Calculated properties

Pd<sub>6</sub>CuSn (space group P4/mmm, #123); DFT-r2SCAN; resistivity–mean free path product along the worst axis 10.5 ×10⁻¹⁶ Ω m²